With r²SCAN with HSE06 band edges, we obtain for ZrRu on GaAs(100) (remark: this method failed its lab check) a barrier height Φ$_{Bn}$ of 0.44 eV and a barrier height Φ$_{Bp}$ of 0.79 eV.